Calculated properties

According to r2SCAN+rVV10, MgHg4S5 (I-4m2) (remark: without LO-TO splitting) has a highest phonon wavenumber at q = 0 (without LO–TO splitting) of 353 cm-1.